Computed values

When HfNbGaC (P6̄m2) is calculated with PBEsol, the cell volume V (8 atoms) is 119.2 Å³.
We ran PET-MAD-S 1.6 (machine-learned potential) on Ba₂Y₂Ag₂S₄TeSe (Amm2) and found that its volume of the unit cell is 649.6 Å³ and its number of formula units Z is 2.
When monoclinic SrC₂ is calculated with SevenNet-0 (machine-learned potential), the cell volume (12 atoms) is 233.9 Å³.
We ran LDA on HfRhGe (P6̄2m) and found that its unit cell volume (9 atoms) is 141.8 Å³.
We ran PBEsol on MoRh₂ (P6₃/mmc) and found that its cell volume V is 85.77 Å³, its number of formula units Z is 2 and its volume per atom is 14.30 Å³.
We ran rSCAN on MgLa₃Fe (Pm3̄m) and found that its unit cell volume is 151.9 Å³, its number of formula units Z is 1 and its volume per atom is 30.37 Å³.
When GaNbWS₅ (P1) is calculated with r²SCAN+rVV10, the unit-cell volume (80 atoms) is 1560 Å³.
We ran r²SCANh on CsTbCdSe3 (Cmcm) and found that its unit-cell volume is 771.1 Å³ and its number of formula units Z is 4.
When Ba₃In₂P₄ (C2/c) is calculated with r²SCAN+rVV10, the volume of the unit cell is 1077 Å³ and the number of formula units Z is 4.
When Ta2VO6 (P42/mnm) is calculated with r²SCAN (remark: not the ground state), the volume of the conventional unit cell is 208.4 Å³, the number of atoms in the cell is 18 and the volume per atom is 11.58 Å³.
We ran r²SCAN on Sc₃Fe₇B₂ (R3̄m) and found that its volume of the conventional unit cell (hexagonal axes, Z = 3) is 457.2 Å³.
We ran r²SCAN on LiPbBr₃ (Pm3̄m) and found that its volume of the conventional unit cell is 204.4 Å³ and its number of formula units Z is 1.
When Ca3CdF8 (Pm-3m) is calculated with PET-OMAD-S (machine-learned potential), the cell volume (Z = 1) is 158.6 Å³.
We ran r²SCAN on Ti2InC (P63/mmc) and found that its volume of the conventional unit cell is 120.1 Å³ and its number of formula units Z is 2.
When CsTa5W4Si18N36 (P-6) is calculated with PBEsol, the unit cell volume (Z = 1) is 861.4 Å³.
When InAl2P2As (Imm2) is calculated with PET-OMAD-S (machine-learned potential), the unit cell volume (12 atoms) is 272.6 Å³.
When Nb₂VAl₃ (C2/m) is calculated with r²SCAN, the cell volume is 190.0 Å³, the number of formula units Z is 2 and the volume per atom is 15.84 Å³.
We ran PET-OMat-S (machine-learned potential) on GaSb₄P₂As₃ (R3m) and found that its unit cell volume (hexagonal axes) is 997.3 Å³ and its number of atoms in the cell is 30.
We ran r²SCAN on Ce₈MnS₁₇ (C2/m) and found that its conventional cell volume (52 atoms) is 1182 Å³.
When RbYSTe (R3m) is calculated with PBEsol, the cell volume (hexagonal axes) is 369.7 Å³ and the number of atoms in the cell is 12.
When CdIn₂GeN₄ (I4̄2m) is calculated with r²SCAN+rVV10, the cell volume (Z = 2) is 227.0 Å³.
When Ag₁₅Al₇Cm[BO₃(OH)](BO₄)₇ (P1) is calculated with r²SCAN, the cell volume V is 698.9 Å³ and the number of atoms in the cell is 64.
We ran PBEsol on Cr₂NiPt₅ (I4/mmm) and found that its volume of the unit cell is 221.9 Å³, its number of formula units Z is 2 and its volume per atom is 13.87 Å³.
When BaNi (R3̄m) is calculated with r²SCAN+rVV10, the unit cell volume (hexagonal axes) is 383.0 Å³, the number of formula units Z is 6 and the volume per atom is 31.92 Å³.